Simulation summary

* PuIn3Y2Te6 in C2/m: r²SCAN+rVV10 avg. Bader charge (Y) 1.83 e, avg. Bader charge (In) 0.56 e, avg. Bader charge (Pu) 1.54 e, avg. Bader charge (Te) -1.15 e